Simulation summary

Within r2SCAN, Au$_{2}$GaZn$_{3}$ [Pmc2$_{1}$, #26] is found to have an Au 5d partial density of states at the Fermi level per eV per Au atom of 0.069, a Zn 3d partial density of states at the Fermi level per eV per Zn atom of 0.006, a Ga 4s partial density of states at the Fermi level per eV per Ga atom of 0.12 and a Ga 4p partial density of states at the Fermi level per eV per Ga atom of 0.41.

Within r2SCAN, Au$_{2}$PdSb$_{4}$ [C2/m, #12] is found to have a Pd 4d partial density of states at the Fermi level per eV per Pd atom of 0.30, an Au 5d partial density of states at the Fermi level per eV per Au atom of 0.14, a Sb 5s partial density of states at the Fermi level per eV per Sb atom of 0.074 and a Sb 5p partial density of states at the Fermi level per eV per Sb atom of 0.56.